Computed values

Q: What does DFT-PBEsol give for AgLi3Nd2 (R-3m)?
A: The unit-cell volume (hexagonal axes, 18 atoms) is 397.9 Å³ and the volume per atom is 22.11 Å³.

Task: estimate the DFT-r2SCAN result for Zn2AsI (Pna21).
Answer: unit-cell volume 1312 Å³, number of atoms in the cell 48 and volume per atom 27.33 Å³

Q: What does SevenNet-l3i5 (machine-learned potential) give for BaSr2TiSn2O9 (P3m1)?
A: The unit-cell volume is 204.2 Å³ and the number of formula units Z is 1.

Q: What does PBE+D3(BJ) give for VRe3S5Se3 (P3m1)?
A: The unit-cell volume (Z = 1) is 208.4 Å³.

Task: estimate the r2SCAN+rVV10 result for CoCsO2 (Cmcm).
Answer: unit-cell volume 343.7 Å³, number of atoms in the cell 16 and volume per atom 21.48 Å³

Q: What does DFT-r2SCAN give for AlPO4 (P1)?
A: The unit-cell volume (Z = 3) is 235.6 Å³ and the volume per atom is 13.09 Å³.

Task: estimate the DFT-PBEsol result for OsMnBaO6 (P312).
Answer: unit-cell volume (Z = 1) 127.3 Å³

Q: What does CHGNet 0.3.0 (machine-learned potential) give for SnZr3O8 (I-42m)?
A: The unit-cell volume is 283.8 Å³, the number of formula units Z is 2 and the volume per atom is 11.83 Å³.

Q: What does r2SCAN+U give for Pt4Cu4La16PbBa7O40 (P1)?
A: The unit-cell volume is 1119 Å³ and the number of atoms in the cell is 72.

Q: What does optB86b-vdW give for CaTlI3 (Cmcm)?
A: The unit-cell volume is 777.6 Å³ and the number of atoms in the cell is 20.

Q: What does DFT-PBE give for Cu2PtNi (I4/mmm)?
A: The unit-cell volume (8 atoms) is 101.5 Å³.

Task: estimate the GFN1-xTB (tight binding) result for CuAu-ordered Ga2PAs (P-4m2).
Answer: unit-cell volume 92.68 Å³ and number of formula units Z 1

Task: estimate the SevenNet-0 (machine-learned potential) result for Pr2CuS4 (I4/mmm).
Answer: unit-cell volume 301.5 Å³ and number of formula units Z 2

Task: estimate the r2SCAN+rVV10 result for Tl17O7Br3 (P6_3/mmc).
Answer: unit-cell volume (Z = 2) 1330 Å³ and volume per atom 24.63 Å³

Q: What does PBE+D3(BJ) give for Sb2Te3 (Pnma)?
A: The unit-cell volume (20 atoms) is 633.0 Å³ and the volume per atom is 31.65 Å³.

Q: What does DFT-r2SCAN give for MnKTe2 (I-4m2)?
A: The unit-cell volume is 269.1 Å³, the number of atoms in the cell is 8 and the volume per atom is 33.64 Å³.